Calculated properties

formula	space group	case	functional	remark	formation energy with Fermi level in mid gap [eV]
ordered Cd0.8Zn0.2S	R3m, no. 160	nitrogen at the sulfur position, under growth conditions most conducive to the defect, on the 3a site at (0, 0, 0.65)	r2SCAN with HSE06 band edges	-	2.92
Sc3GaTe6	Cmc21, no. 36	nitrogen at the tellurium position, 8b site (0.16, 0.04, 0.3), under growth conditions most favorable to the defect	r2SCAN+rVV10 with HSE06 band edges	-	1.55
Ga2TeS2	Cc	Te on S's site, site 4a at 0.03 0.41 0.11, in the growth that favours it most	r2SCAN+rVV10 with HSE06 band edges	-	0.09
Li2CaGeO4	I-42m	Na on Ca's site, in the growth that favours it most	r2SCAN with HSE06 band edges	further charges may be stable	-0.33
CaB4S7	Pmn21	Li on Ca's site, in the growth that favours it most	r2SCAN with HSE06 band edges	further charges may be stable	-0.03
Mg4P6N12S	I-43m	F on S's site, in the growth that favours it most	r2SCAN with HSE06 band edges	-	0.70
CuZn2AlS4	I-42m	Ni on Zn's site, in the growth that favours it most	r2SCAN with HSE06 band edges	-	0.28
ordered InAs0.75P0.25	P-43m, no. 215	oxygen at the phosphorus position, under the most favorable growth conditions for the defect	r2SCAN+rVV10 with HSE06 band edges	-	1.54
CdZn2S3	Cc, no. 9	antisite cadmium on the zinc sublattice, under growth conditions most conducive to the defect, on the 4a site at (0.0, 0.25, 0.5)	r2SCAN with HSE06 band edges	-	0.11
InAsS3	Pnma, no. 62	tin at the indium position, under the most favorable growth conditions for the defect	r2SCAN+rVV10 with HSE06 band edges	-	-0.31
BaTb2S4	Pnma, no. 62	barium self-interstitial, under the most favorable growth conditions for the defect	r2SCAN+rVV10 with HSE06 band edges	further charges may be stable	2.46
BaSr2AlO4F	I4/mcm, no. 140	potassium at the barium position, under the most favorable growth conditions for the defect	r2SCAN with HSE06 band edges	further charges may be stable	-1.09
SiS2-type BeCl2	-	chlorine vacancy, under the most favorable growth conditions for the defect	r2SCAN+rVV10 with HSE06 band edges	-	1.96
Ca2ZnN2	I4/mmm, no. 139	zinc vacancy, under the most favorable growth conditions for the defect	r2SCAN with HSE06 band edges	-	1.63
ordered Hf0.5Zr0.5O2	Cmmm, no. 65	zirconium vacancy, under the most favorable growth conditions for the defect	r2SCAN with HSE06 band edges	-	2.47
rhombohedral YOF	R-3m	O vacancy, in the growth that favours it most	r2SCAN with HSE06 band edges	further charges may be stable	-1.83